Crystal & Space group & Case & Method & Remark & Result \\
\hline
orthorhombic Rh$_6$In$_5$Al & Cmmm, #65 & - & r²SCAN & - & ratio of absorption cross-section to particle volume for a small sphere suspended in water at wavelengths of 400 to 700 nm 18 μm²/μm³; ratio of absorption cross-section to particle volume for a small sphere suspended in water at wavelengths of 700 to 1350 nm 7.7 μm²/μm³ \\
hexagonal Hf$_6$WBi$_2$ & P$\bar{6}$2m, #189 & - & r²SCAN & - & real dielectric function ε$_1$(633 nm) 2.4; optical dielectric constant (imaginary part, 633 nm) 21 \\
half-Heusler ZrRhSb & - & p-type transport & HSE06+SOC & - & 600 K Seebeck coefficient when doped to 1e+18 carriers per cubic centimeter 613 μV/K; 600 K Seebeck coefficient when doped to 1e+19 carriers per cubic centimeter 416 μV/K; 600 K Seebeck coefficient when doped to 1e+20 carriers per cubic centimeter 229 μV/K; 600 K Seebeck coefficient when doped to 1e+21 carriers per cubic centimeter 94 μV/K \\
tetragonal Nb$_2$MoRu & P4/mmm, #123 & - & r²SCAN & - & V$_{zz}$(Nb) 0.07 ×10²¹ V/m²; Nb-site field-gradient asymmetry parameter 0.00; magnitude of C$_Q$(Nb) 0.535 MHz; highest zero-field quadrupole resonance frequency of the Nb nuclei 0.089 MHz; V$_{zz}$(Mo) 6.20 ×10²¹ V/m²; Mo-site field-gradient asymmetry parameter 0.00 \\
CaMn$_2$O$_4$ marokite & - & T = 300 K & r2SCAN+U & - & phonon thermal conductivity in the a direction inside one 100 nm grain 4.1 W m-1 K-1; κ$_L$ along b in a single 100 nm grain 3.9 W m-1 K-1; intragranular κ$_{lat}$ along the c axis (grain size 100 nm) 5.3 W m-1 K-1 \\
trigonal FeSn$_2$(CN)$_6$ & P$\bar{3}$, #147 & negative charge carriers (e⁻) & r2SCAN+SOC & - & maximum PF/τ at 300 K 15 ×10¹⁰ W/(m K² s); maximum PF/τ at 600 K 28 ×10¹⁰ W/(m K² s); maximum PF/τ at 900 K 36 ×10¹⁰ W/(m K² s) \\
AlB$_2$(10$\bar{1}$1)/Cu$_2$HgSiTe$_4$(110) contact, coincidence cell 3 & - & - & r2SCAN+rVV10 with HSE06 band edges & this method failed a lab check: a barrier's change between two metals on one substrate & n-type SBH 0.344 eV; p-type SBH 0.349 eV \\
monoclinic InGaZnO$_4$ (IGZO) & P2/m, #10 & (Mg$_\text{Zn}$–V$_\text{In}$) defect complex, ordered arrangement of the alloy atoms & HSE06 & Mg_Zn–v_In(-2) can rearrange into a lower defect; Mg_Zn–v_In can rearrange into a lower defect & metastable E(−1/−2) - E$_{VBM}$ 1.24 eV; metastable E$_{CBM}$ - E(−1/−2) 1.74 eV \\